At the r2SCAN meta-GGA level, Tb6OsIr (P21/m) shows a cell volume (16 atoms) of 428.6 Å³.
At the DFT-LDA level, tetragonal RhIn3 (No. 136) shows a cell volume (Z = 4) of 338.5 Å³.
According to DFT (PBE), BaZnF4 (Cmc21) has a cell volume (Z = 4) of 375.8 Å³.
According to rev-vdW-DF2, trigonal TiW4Se10 (No. 164) has a cell volume (Z = 1) of 309.6 Å³ and a volume per atom of 20.64 Å³.
According to r2SCAN meta-GGA, orthorhombic LaAg2 (No. 63) has a cell volume of 279.4 Å³ and a number of atoms in the cell of 12.
According to r2SCAN+rVV10, monoclinic C18H14O (No. 4) has a cell volume of 652.7 Å³ and a number of formula units Z of 2.
According to DFT (PBE), Fe9Pt2Co (P4/mmm) has a cell volume (12 atoms) of 150.9 Å³ and a volume per atom of 12.58 Å³.
At the DFT (PBE) level, rhombohedral PdCo3GeSi3 (No. 146) shows a cell volume (hexagonal axes, Z = 3) of 291.2 Å³.
At the SevenNet-l3i5+D3(BJ) (machine-learned potential) level, In6Se5S (Cm) shows a cell volume (24 atoms) of 615.8 Å³.
According to r2SCAN meta-GGA, hexagonal Ti5Al3C (No. 193) has a cell volume (Z = 2) of 275.4 Å³.
According to DFT (PBEsol), orthorhombic In2Ga2SeS3 (No. 42) has a cell volume of 731.9 Å³ and a number of formula units Z of 4.
At the HSE06 hybrid DFT level, tetragonal Sc3Pd2Cu (No. 123) shows a cell volume of 106.9 Å³, a number of formula units Z of 1 and a volume per atom of 17.82 Å³.
At the PET-MAD-S 1.6 (machine-learned potential) level, monoclinic Ag2SiTe3 (No. 8) shows a cell volume of 741.9 Å³ and a number of atoms in the cell of 24.
According to r2SCAN meta-GGA, tetragonal Rh2TiSn (No. 139) has a cell volume of 124.4 Å³ and a number of atoms in the cell of 8.
At the MS0 level, Ti4B2SnPb (P2/m) shows a cell volume of 130.1 Å³ and a number of formula units Z of 1.
According to r2SCAN meta-GGA, trigonal Ba3Al2HfO8 (No. 164) has a cell volume of 212.1 Å³ and a number of formula units Z of 1.
At the PET-OMat-S (machine-learned potential) level, orthorhombic Cu2InGaTe4 (No. 42) shows a cell volume of 948.3 Å³ and a number of atoms in the cell of 32.
At the DFT (PBE) level, tetragonal WMo3 (No. 123) shows a cell volume of 63.49 Å³ and a number of formula units Z of 1.
According to revPBE+D3, rhombohedral BiFeO3 (R3c) has a cell volume (hexagonal axes) of 372.9 Å³ and a number of formula units Z of 6.
According to DFT (PBE), V3Rh (Pm-3n) has a cell volume (8 atoms) of 108.8 Å³ and a volume per atom of 13.60 Å³.
At the r2SCAN meta-GGA level, tetragonal Nb5Mn (No. 123) shows a cell volume of 100.5 Å³ and a number of atoms in the cell of 6.
At the r2SCAN+rVV10 level, rhombohedral LaIClF (No. 160) shows a cell volume (hexagonal axes, Z = 3) of 330.1 Å³.
At the DFT (PBEsol) level, tetragonal NbRhNi2 (No. 123) shows a cell volume of 50.94 Å³ and a number of formula units Z of 1.
According to r2SCAN meta-GGA, rhombohedral ScInO3 (No. 148) has a cell volume (hexagonal axes, 30 atoms) of 366.3 Å³.